DFT results

1. La3Pd2PtIn3 in P-62m, #189: r²SCAN reflectance (450 nm) 46 %, reflectance (550 nm) 53 %, reflectance (633 nm) 51 %, reflectance (650 nm) 51 %
2. Fe2PdSe4 in C2/m, #12: r²SCAN field gradient Vzz (Fe) -4.23 ×10²¹ V/m², field gradient's asymmetry (Fe) 0.51
3. Pd3PtGe4 in Pm, #6: r²SCAN electrons per atom (filled shells, Pd 4d) 9.2, band centre from the Fermi level (filled shells, Pd 4d) -4.03 eV, electrons per atom (filled shells, Pt 5d) 8.9, band centre from the Fermi level (filled shells, Pt 5d) -4.28 eV, electrons per atom (filled shells, Ge 4s) 1.5, band centre from the Fermi level (filled shells, Ge 4s) -9.06 eV
4. Zr2NbSe2Te4 in P3m1, #156: HSE06+D3(BJ) calculated band gap 0.0 eV
5. Sr7LaTa6V2O24 in R3, #146: r²SCAN net magnetic moment 0.0 μB per atom
6. Nb4V2Si5 in Ibam, #72: r²SCAN density 6.35 g/cm³, energy above competing phases -15 meV/atom, cohesive energy 5.99 eV/atom, states at Fermi level 0.56 per eV per atom
7. IrTe2 on 6H-SiC(000-1): r²SCAN interface energy 1.09 J/m²
8. Sc4In5 in I4/mmm, #139: r²SCAN bulk modulus 67 GPa
9. Mn8Ge in I4/mmm, gap: HSE06, wavelength: 365, period: 100, width: 30, height: 150: Meep, on PBEsol wire-grid extinction ratio at 365 nm 35.6 dB, wire-grid transmittance at 365 nm 71 %
10. Na2Ga2TeSe3 in C2, #5: mTASK hole mass (harmonic mean over directions) 0.730 m_e
11. amorphous Ge25Se63Te12: r²SCAN+rVV10 (remark: a learned potential made the glass) harmonic heat capacity (500 K) 0.294 J/(g K), harmonic heat capacity (600 K) 0.295 J/(g K)
12. Ba2ZnSbN in P21/m: r²SCAN+rVV10 distance to the next valence band 0.50 eV
13. MnTe in Pnma, #62: r²SCAN with spin–orbit coupling magnetic anisotropy constant 0.51 MJ/m³, magnetic anisotropy energy 0.19 meV per magnetic atom
14. AgInxGa1−xTe2 (x = 0.25) in I-42d, #122, substitutionally disordered alloy: r²SCAN+rVV10 mixing energy 2.5 meV/atom, interaction parameter 0.053 eV per shared site, density 5.96 g/cm³, volume above Vegard's law 0.0 %
15. Mo2Si2O7 in C2/m, #12: r²SCANh calculated least direct gap 3.33 eV, density 4.68 g/cm³, energy above competing phases 99 meV/atom
16. Sc2SnO5 in P-1, #2: r²SCAN+rVV10 energy above competing phases 54 meV/atom, cohesive energy 6.39 eV/atom
17. GeSi8C in R3m, #160: r²SCAN density of states within about 0.2 eV of the Fermi level 0.036 states/eV per atom
18. HfAu3 in Pmmn, #59: PET-OMat (a learned potential that was trained on PBE), at its own relaxed structure and not DFT's formation energy -0.5 eV per atom
19. LaYMn4Si4 in P4/mmm, #123: r²SCAN with spin–orbit coupling magnetic anisotropy constant 0.46 MJ/m³, magnetic anisotropy energy 0.13 meV per magnetic atom
20. Hf2MnCo2 in Immm, #71: r²SCAN mean Bader basin volume (Hf) 14.7 Å³, mean Bader basin volume (Mn) 14.2 Å³, mean Bader basin volume (Co) 16.9 Å³
21. NiRu2PtAl4 in R-3m, #166: r²SCAN field gradient Vzz (Ni) -0.07 ×10²¹ V/m², field gradient's asymmetry (Ni) 0.00, quadrupole coupling size (Ni) 0.258 MHz, highest NQR line (Ni) 0.129 MHz, field gradient Vzz (Ru) 0.12 ×10²¹ V/m², field gradient's asymmetry (Ru) 0.00
22. Y3Ru2Zn4 in C2/m, #12: r²SCAN resistivity times mean free path along worst axis 27.0 ×10⁻¹⁶ Ω m²
23. Sc5Ga2Al13 in P4/m, #83, spin-orbit: if heavy: phonons alone in r²SCAN, at 300 K phonon-limited resistivity at 300 K in r2SCAN, with any correction for spin-orbit coupling 7.93 μΩ cm, mean free path of electrons at 300 K in r2SCAN, with any correction for spin-orbit coupling 19.2 nm
24. FrAuNpTe3 in Cmcm, #63: r²SCAN+rVV10 shifted to the HSE06 gap refractive index at 589 nm (along a) 3.31, refractive index at 589 nm (along b) 2.74, refractive index at 589 nm (along c) 3.03